First-principles data

Within r2SCAN + spin-orbit coupling, holes in Ta3S5 (space group P1) (remark: The undoped crystal's own electrons and holes change the coefficient by 10 μV/K or more up to 10²⁰ per cm³ at 300 K, up to 10²⁰ at 600 K and up to 10²⁰ at 900 K, and the second set's often at heavier doping and lower temperature too. Those values hang on the overlap, and on giving electrons and holes the same relaxation time. r2SCAN can close a real gap. HSE06 gives these bands no gap) is found to have a maximum PF/τ at 300 K of 4.0 ×10¹⁰ W/(m K² s), a maximum PF/τ at 600 K of 12 ×10¹⁰ W/(m K² s) and a maximum PF/τ at 900 K of 19 ×10¹⁰ W/(m K² s).
Conduction electrons in AgPt₂Se₃ (space group P3̄m1, No. 164) was studied in HSE06 + spin-orbit coupling, where its maximum PF/τ at 300 K equals 21 ×10¹⁰ W/(m K² s), its maximum PF/τ at 600 K equals 61 ×10¹⁰ W/(m K² s) and its maximum PF/τ at 900 K equals 97 ×10¹⁰ W/(m K² s).
Within r2SCAN + spin-orbit coupling, conduction electrons in AgPSe₃ (space group C2/m, No. 12) (remark: The undoped crystal's own electrons and holes change the coefficient by 10 μV/K or more up to 10¹⁹ per cm³ at 900 K, and the second set's often at heavier doping and lower temperature too. Those values hang on the gap, and on giving electrons and holes the same relaxation time. r2SCAN usually makes a gap too narrow. HSE06 gives these bands a gap of 1.53 eV) is found to have a maximum PF/τ at 300 K of 18 ×10¹⁰ W/(m K² s), a maximum PF/τ at 600 K of 39 ×10¹⁰ W/(m K² s) and a maximum PF/τ at 900 K of 49 ×10¹⁰ W/(m K² s).
Within HSE06 + spin-orbit coupling, conduction electrons in ordered Sc₀.₁₂₅Al₀.₈₇₅N (space group Cm, No. 8) is found to have a maximum PF/τ at 300 K of 4.5 ×10¹⁰ W/(m K² s), a maximum PF/τ at 600 K of 18 ×10¹⁰ W/(m K² s) and a maximum PF/τ at 900 K of 35 ×10¹⁰ W/(m K² s).
Free holes in SrBiVO₅ (space group P1̄, No. 2) was studied in r2SCAN + spin-orbit coupling, where its maximum PF/τ at 300 K equals 8.9 ×10¹⁰ W/(m K² s), its maximum PF/τ at 600 K equals 16 ×10¹⁰ W/(m K² s) and its maximum PF/τ at 900 K equals 17 ×10¹⁰ W/(m K² s).
Within r2SCAN + spin-orbit coupling, conduction electrons in CaO₂ (space group C2/c, No. 15) is found to have a maximum PF/τ at 300 K of 100 ×10¹⁰ W/(m K² s), a maximum PF/τ at 600 K of 150 ×10¹⁰ W/(m K² s) and a maximum PF/τ at 900 K of 180 ×10¹⁰ W/(m K² s).
Conduction electrons in ordered Ge₀.₁₂₅Si₀.₈₇₅ (space group P4̄3m, No. 215) was studied in HSE06 + spin-orbit coupling, where its (PF/τ)_max (300 K, abs(S) ≥ 100 μV/K) equals 6.3 ×10¹⁰ W/(m K² s) and its (PF/τ)_max (600 K, abs(S) ≥ 100 μV/K) equals 28 ×10¹⁰ W/(m K² s).
Within r2SCAN + spin-orbit coupling, conduction electrons in orthorhombic Ga₂Se₃ is found to have a (PF/τ)_max (300 K, abs(S) ≥ 100 μV/K) of 1.7 ×10¹⁰ W/(m K² s) and a (PF/τ)_max (600 K, abs(S) ≥ 100 μV/K) of 20 ×10¹⁰ W/(m K² s).
Free holes in In₂TeSe₄ (space group I4/m, No. 87) was studied in r2SCAN + spin-orbit coupling, where its maximum PF/τ at 300 K equals 39 ×10¹⁰ W/(m K² s), its maximum PF/τ at 600 K equals 49 ×10¹⁰ W/(m K² s) and its maximum PF/τ at 900 K equals 51 ×10¹⁰ W/(m K² s).
Within HSE06 + spin-orbit coupling, free holes in KCuS (space group Pnma, No. 62) is found to have a maximum PF/τ at 300 K of 33 ×10¹⁰ W/(m K² s), a maximum PF/τ at 600 K of 45 ×10¹⁰ W/(m K² s) and a maximum PF/τ at 900 K of 51 ×10¹⁰ W/(m K² s).
Within r2SCAN + spin-orbit coupling, free holes in SrCa₂PN (space group P4/mmm, No. 123) (remark: The undoped crystal's own electrons and holes change the coefficient by 10 μV/K or more up to 10¹⁸ per cm³ at 900 K, and the second set's often at heavier doping and lower temperature too. Those values hang on the gap, and on giving electrons and holes the same relaxation time. r2SCAN usually makes a gap too narrow. HSE06 gives these bands a gap of 1.17 eV) is found to have a (PF/τ)_max (300 K, abs(S) ≥ 100 μV/K) of 2.7 ×10¹⁰ W/(m K² s) and a (PF/τ)_max (600 K, abs(S) ≥ 100 μV/K) of 16 ×10¹⁰ W/(m K² s).
Free holes in chlorspodiosite (Ca₂(PO₄)Cl) was studied in r2SCAN + spin-orbit coupling, where its maximum PF/τ at 300 K equals 14 ×10¹⁰ W/(m K² s), its maximum PF/τ at 600 K equals 25 ×10¹⁰ W/(m K² s) and its maximum PF/τ at 900 K equals 29 ×10¹⁰ W/(m K² s).